wurtzite AlN (P6_3mc, no. 186) by r2SCAN, averaged at 300 K, over all directions -> average hole effective mass 1.02 m₀